Calculated properties

Calculations on the (111) facet of CsCl-type CdSm (space group Pm-3m) (terminated by half a layer of Cd, with Sm beneath) with r2SCAN meta-GGA yield a work function φ of 3.15 eV.

With r2SCAN meta-GGA, we obtain for the (10-11) facet of ReTi2Zr6 (space group R-3) a work function φ of 3.39 eV.

Calculations on the (001) facet of Ni4U3Si4 (space group Immm) (Ni-terminated, with Si beneath) with r2SCAN meta-GGA yield a work function φ of 4.27 eV.

With r2SCAN meta-GGA, we obtain for the (111) facet of Co4N (space group Pm-3m) (N-terminated, with 4 Co beneath) a work function φ of 5.72 eV.

Calculations on the (103) facet of Cu6YGe2 (space group P4/mmm) with r2SCAN meta-GGA yield a work function φ of 4.26 eV.

With r2SCAN meta-GGA, we obtain for the (114) facet of Zn5Sc3 (space group I4/mmm) (Sc2Zn3-terminated, with ScZn2 beneath) a work function φ of 4.01 eV.

Calculations on the (101) surface of YPdAl (space group Pnma) (ending in YPd over Y) with r2SCAN meta-GGA yield a work function φ of 3.06 eV.

With r2SCAN meta-GGA, we obtain for the (110) facet of SnGaCuS4 (space group I-4) (terminated by half a layer of GaS2, with CuSnS2 beneath) a work function φ of 5.96 eV.

Calculations on the (103) facet of Al5Ni2Ba (space group Immm) (Ni-terminated, with BaAl5 beneath) with r2SCAN meta-GGA yield a work function φ of 3.45 eV.

With r2SCAN meta-GGA, we obtain for the (103) facet of ReTa2 (space group I4/mmm) a work function φ of 4.80 eV.

With r2SCAN meta-GGA, we obtain for the (211) facet of Hg4Ni (space group Im-3m) (terminated by 2 Hg, with NiHg2 beneath) a work function φ of 4.14 eV.

Calculations on the (100) facet of SnNi2Ti2 (space group P4_2/mnm) (10.1 Å thick film) with DFT-LDA yield a work function φ of 3.94 eV.

Calculations on the (001) facet of Mn5Si2 (space group P4_12_12) (MnSi-terminated, with 2 Mn, MnSi and 2 Mn beneath) with r2SCAN meta-GGA yield a work function φ of 4.51 eV.

With r2SCAN+rVV10, we obtain for the (112) facet of YbLiSb (space group Pnma) a work function φ of 3.46 eV.

Calculations on the (11-20) facet of Ru2Mo4NbTi (space group R-3m) (8.8 Å thick film) with r2SCAN meta-GGA yield a work function φ of 4.58 eV.

With r2SCAN meta-GGA, we obtain for the (001) facet of Pd2PuSi2 (space group I4/mmm) (Si-terminated, with 2 Pd beneath) a work function φ of 4.60 eV.

With r2SCAN meta-GGA, we obtain for the (001) facet of Sn3Zn4MgSr2 (space group P-4m2) (Zn-terminated, with MgSn beneath) a work function φ of 3.87 eV.

With r2SCAN meta-GGA, we obtain for the (100) facet of ZnMnHf2 (space group P4/mmm) (MnZn-terminated, with 2 Hf beneath) a work function φ of 3.93 eV.

With DFT (PBEsol), we obtain for a (10-10) film of BaCu2Al (about 7 Å thick (on the ordered crystal's own axes)) a work function φ of 3.17 eV.

With r2SCAN meta-GGA, we obtain for the (101) facet of SnGaMn (space group I4/mmm) (terminated by half a layer of Mn, with Sn beneath) a work function φ of 4.20 eV.

Calculations on the (010) facet of In3RhBa (space group Cmmm) (Ba-terminated, with 2 In beneath) with r2SCAN meta-GGA yield a work function φ of 2.35 eV.

Calculations on the (101) facet of In5Ru4La9 (space group I4/mmm) (La-terminated, with In beneath) with r2SCAN meta-GGA yield a work function φ of 2.53 eV.

With r2SCAN meta-GGA, we obtain for the (11-20) facet of AgCaP (space group P-62m) (terminated by half a layer of Ag, with 2 Ag beneath) a work function φ of 4.57 eV.

Calculations on the (10-10) facet of Nb3Se4 (space group P6_3/m) (Se-terminated, with 2 Se beneath) with r2SCAN meta-GGA yield a work function φ of 4.97 eV.

Calculations on the (103) surface of Co7Ge2 (space group P21/m) with r2SCAN meta-GGA yield a work function φ of 4.78 eV.

Calculations on the (111) facet of AlPr3N (space group Pm-3m) (N-terminated, with Pr3Al beneath) with r2SCAN+rVV10 yield a work function φ of 3.76 eV.

With r2SCAN meta-GGA, we obtain for the (11-23) facet of Ti9O2N4 (space group P-3c1) (terminated by half a layer of O2N4, with 9 Ti beneath) a work function φ of 3.95 eV.

With r2SCAN meta-GGA, we obtain for the (0001) facet of Ni3Sn-type Rh3Mo a work function φ of 5.19 eV.

With WC, we obtain for the (010) facet of In2Co (space group Fddd) (9.4 Å thick film) a work function φ of 4.00 eV.

Calculations on the (001) facet of CuAuPd3 (space group C2/c) (8.9 Å thick film) with DFT (PBEsol) yield a work function φ of 5.33 eV.

Calculations on the (110) facet of L10 RhV (3.8 Å thick film) with HSE06 hybrid DFT yield a work function φ of 4.57 eV.

Calculations on the (001) facet of Cu8O7 (space group Cm) (O-terminated, with O and Cu beneath) with r2SCAN meta-GGA yield a work function φ of 5.38 eV.